DFT results

Formula & Space group & Functional & Result \\
\hline
EuCN2 & R-3m & DFT (PBE) & heat of formation -0.80 eV per atom \\
L12 TiRh3 & - & SCAN & near-Fermi-level density of states (DOS, window half-width ≈ 0.2 eV) 0.851 states/eV per atom; avg. Fermi velocity vF 4.249 10⁵ m/s \\